LiNb3Ir3Ga3 (Imm2, #44) by r²SCAN -> unit cell volume (Z = 2) 331.8 Å³, volume per atom 16.59 Å³
MgAgLa4HgSn (Pmmm) by OFR2 -> unit cell volume (8 atoms) 231.2 Å³
U3Si (I4/mcm) by PBEsol -> unit cell volume (16 atoms) 294.0 Å³, volume per atom 18.38 Å³
RbTlCrO4 (Pnma, #62) by r2SCAN+rVV10 -> unit cell volume 487.5 Å³, number of formula units Z 4